Computed values

Compound; Space group; Functional; Remark; Total magnetic moment [μB per formula unit]
Sc3SiTe2; C2/m; r²SCAN; -; 0.00
CsCoPO4; P21; PBE+U; -; 0.00
gadolinium sesquicarbide; I-43d; r²SCAN; -; 0.00
NaRaF3; Pm-3m; r²SCAN+rVV10; -; 0.00
CsGeBrCl2; Pna21; r²SCAN; -; 0.00
CsAu3P2H2; P-3m1; r²SCAN+rVV10; -; 0.00
Sc5Ta2N5; I4/mmm; r²SCAN; -; 0.00
LiAg2VO4; Pmn21; r²SCAN+rVV10; -; 0.00
ScAl18N17; P3m1; r²SCAN; -; 0.00
Ti3NbIr2; P4mm; r²SCAN; -; 0.00
Ti2(CN2)N2; P-3m1; r²SCAN; -; 0.00
MnNi2Mg3; P4/mmm; LDA; not the ground state; 0.00